First-principles data

Compound; Symmetry; Method; Result
RhPt4Cu3; I4/mmm; DFT-r2SCAN; "average Rh Bader charge 0.17 e; average Pt Bader charge -0.34 e; average Cu Bader charge 0.40 e"
NbFe3; P63/mmc; DFT-r2SCAN; "average Nb Bader charge 1.00 e; average Fe Bader charge -0.33 e"
Zr2Ta3Ru; P63/mmc; DFT-r2SCAN; "average Zr Bader charge 1.32 e; average Ta Bader charge -0.22 e; average Ru Bader charge -1.98 e"
Pt2MnIn; I4/mmm; DFT-r2SCAN; "average Pt Bader charge -0.89 e; average Mn Bader charge 0.95 e; average In Bader charge 0.83 e"
La3Au3In8; C2/m; DFT-r2SCAN; "average La Bader charge 1.45 e; average Au Bader charge -1.18 e; average In Bader charge -0.10 e"
ZrNbPd; P4/nmm; DFT-r2SCAN; "average Zr Bader charge 1.36 e; average Nb Bader charge -0.31 e; average Pd Bader charge -1.05 e"
NaLaNb2O7; I-4m2; DFT-r2SCAN; "average Na Bader charge 0.90 e; average La Bader charge 2.20 e; average Nb Bader charge 2.85 e; average O Bader charge -1.26 e"
LaEuPd4Si4; P4/mmm; DFT-r2SCAN; "average La Bader charge 1.59 e; average Eu Bader charge 1.43 e; average Pd Bader charge -0.75 e; average Si Bader charge 0.00 e"
Na3Sr2PdO6; C2/m; DFT-r2SCAN; "average Na Bader charge 0.86 e; average Sr Bader charge 1.56 e; average Pd Bader charge 1.51 e; average O Bader charge -1.20 e"
Ag3Zn2Ga; Cmcm; DFT-r2SCAN; "average Ag Bader charge -0.12 e; average Zn Bader charge 0.12 e; average Ga Bader charge 0.13 e"
Sc2ZrCo; Cmcm; DFT-r2SCAN; "average Sc Bader charge 1.27 e; average Zr Bader charge -0.08 e; average Co Bader charge -2.46 e"
KSrBi; Pnma; r2SCAN+rVV10; "average K Bader charge 0.73 e; average Sr Bader charge 1.33 e; average Bi Bader charge -2.06 e"
AgCu3S3; R-3; DFT-r2SCAN; "average Ag Bader charge 0.55 e; average Cu Bader charge 0.59 e; average S Bader charge -0.77 e"
Zr3IrN; Cmcm; DFT-r2SCAN; "average Zr Bader charge 1.51 e; average Ir Bader charge -2.59 e; average N Bader charge -1.94 e"
K2Pd(NO3)4; P21/c; DFT-r2SCAN; "average K Bader charge 0.91 e; average Pd Bader charge 1.02 e; average N Bader charge 0.89 e; average O Bader charge -0.53 e"
Li2Sr2ZrS5; C2/m; DFT-r2SCAN; "average Li Bader charge 0.88 e; average Sr Bader charge 1.54 e; average Zr Bader charge 2.23 e; average S Bader charge -1.42 e"
IrPt2Ge4; C2/m; DFT-r2SCAN; "average Ir Bader charge -0.73 e; average Pt Bader charge -0.74 e; average Ge Bader charge 0.55 e"
ZrTi2Ga; P2/m; DFT-r2SCAN; "average Zr Bader charge 0.86 e; average Ti Bader charge 0.28 e; average Ga Bader charge -1.43 e"
GeNb2O6; C2/c; DFT-r2SCAN; "average Ge Bader charge 1.44 e; average Nb Bader charge 2.88 e; average O Bader charge -1.20 e"
Fr2KInCl6; Fm-3m; r2SCAN+rVV10; "average Fr Bader charge 0.90 e; average K Bader charge 0.84 e; average In Bader charge 1.77 e; average Cl Bader charge -0.73 e"
NbPt7; C2/m; DFT-r2SCAN; "average Nb Bader charge 1.75 e; average Pt Bader charge -0.25 e"
MnFeNi14; P4/mmm; DFT-r2SCAN; "average Mn Bader charge 0.68 e; average Fe Bader charge 0.52 e; average Ni Bader charge -0.09 e"
ScHf2Zr7; Immm; DFT-r2SCAN; "average Sc Bader charge 1.16 e; average Hf Bader charge -0.84 e; average Zr Bader charge 0.08 e"
CaScOsO6; P-31c; DFT-r2SCAN; "average Ca Bader charge 1.67 e; average Sc Bader charge 2.10 e; average Os Bader charge 2.77 e; average O Bader charge -1.09 e"
Ca2AgAu4Zn3; P-4m2; DFT-r2SCAN; "average Ca Bader charge 1.47 e; average Ag Bader charge -0.11 e; average Au Bader charge -0.90 e; average Zn Bader charge 0.26 e"
Sr3Pt2Sb3; Cmcm; r2SCAN+rVV10; "average Sr Bader charge 1.37 e; average Pt Bader charge -1.26 e; average Sb Bader charge -0.52 e"
NaSbBr4; C2/c; r2SCAN+rVV10; "average Na Bader charge 0.88 e; average Sb Bader charge 1.42 e; average Br Bader charge -0.57 e"
FeTeSe; Pmn21; DFT-r2SCAN; "average Fe Bader charge 0.83 e; average Te Bader charge -0.19 e; average Se Bader charge -0.63 e"
CH8BLiN2O; C2/c; r2SCAN+rVV10; "average Li Bader charge 0.90 e; average B Bader charge 1.77 e; average C Bader charge 2.04 e; average O Bader charge -1.36 e; average N Bader charge -1.29 e; average H Bader charge -0.10 e"
AcPdTeO6; P-31c; DFT-r2SCAN; "average Pd Bader charge 1.30 e; average Ac Bader charge 2.44 e; average Te Bader charge 3.40 e; average O Bader charge -1.19 e"
Sr2ZnAsP; Cmc21; r2SCAN+rVV10; "average Sr Bader charge 1.41 e; average Zn Bader charge 0.38 e; average As Bader charge -1.54 e; average P Bader charge -1.66 e"
PbTh(PO4)2; P-1; DFT-r2SCAN; "average Pb Bader charge 1.56 e; average Th Bader charge 2.96 e; average P Bader charge 3.87 e; average O Bader charge -1.53 e"